Calculated properties

When anatase-type ZrO2 [I4_1/amd] is calculated with PBEsol (remark: doubtful), the unit cell volume (Z = 4) is 169.1 Å³.

We ran PBEsol on MnSiP5 [P1] and found that its unit cell volume (Z = 1) is 103.7 Å³.

When TiNiZnIn [F-43m] is calculated with r2SCAN, the unit cell volume is 240.3 Å³ and the number of formula units Z is 4.

We ran r2SCAN on Tc3Si [Immm] and found that its unit cell volume is 108.0 Å³ and its number of atoms in the cell is 8.

We ran r2SCAN+rVV10 on tetragonal BaCdSbP [I4/mmm] and found that its unit cell volume is 449.1 Å³ and its number of atoms in the cell is 16.

We ran PET-MAD-S 1.6 (machine-learned potential) on half-Heusler MgCuSn and found that its unit cell volume (12 atoms) is 236.2 Å³.

We ran LDA on hexagonal MnWP2 [P6_3/mmc] and found that its unit cell volume (Z = 2) is 102.8 Å³ and its volume per atom is 12.85 Å³.

When PbHg2MgTeS3 [P1] is calculated with PET-MAD-S 1.6 (machine-learned potential), the unit cell volume (8 atoms) is 226.3 Å³.

We ran PBEsol on tetragonal CaAl2S4 [I4/m] and found that its unit cell volume (Z = 2) is 319.0 Å³ and its volume per atom is 22.78 Å³.

When tetragonal CoGa3 [P4_2/mnm] is calculated with PET-OMat-S (machine-learned potential), the unit cell volume is 255.5 Å³ and the number of formula units Z is 4.

When monoclinic In2Ag3Sn2 [C2/m] is calculated with PW91, the unit cell volume (Z = 2) is 320.9 Å³.

When V4Rh5 [I4/mmm] is calculated with r2SCAN+D3(BJ), the unit cell volume (18 atoms) is 240.3 Å³.

We ran r2SCAN on hexagonal LaAu2 [P6/mmm] and found that its unit cell volume (3 atoms) is 72.93 Å³.

When orthorhombic WNi2 [Cmcm] is calculated with r2SCAN, the unit cell volume is 145.9 Å³ and the number of formula units Z is 4.

We ran PET-OMAD-S (machine-learned potential) on cubic SrCdNi6O8 [Pm-3] and found that its unit cell volume is 161.7 Å³ and its number of atoms in the cell is 16.

We ran PET-OMAD-S (machine-learned potential) on tetragonal W2Os4GaSn [P4/mmm] and found that its unit cell volume is 120.2 Å³ and its number of formula units Z is 1.

When Pt3Al [P-6m2] is calculated with PBEsol, the unit cell volume (4 atoms) is 59.06 Å³ and the volume per atom is 14.77 Å³.

When hexagonal SrIn [P6_3/mmc] is calculated with r2SCAN, the unit cell volume (Z = 4) is 334.8 Å³.

We ran HSE06 on tetragonal Mg2GeO4 [P4_122] and found that its unit cell volume is 287.6 Å³ and its number of formula units Z is 4.

We ran r2SCAN+rVV10 on Ta10ZrV [C2/m] and found that its unit cell volume (24 atoms) is 428.3 Å³.

We ran r2SCAN+rVV10 on tetragonal Tl2CdSnTe4 [I-42m] and found that its unit cell volume is 522.6 Å³ and its number of atoms in the cell is 16.

We ran r2SCANh on Mg7Be8InS16 [P1] and found that its unit cell volume (Z = 2) is 1175 Å³.

We ran r2SCAN on NaCl-type SnAs and found that its unit cell volume is 190.2 Å³ and its number of atoms in the cell is 8.

When HfTa5N6 [P-6m2] is calculated with PBEsol, the unit cell volume (12 atoms) is 127.0 Å³.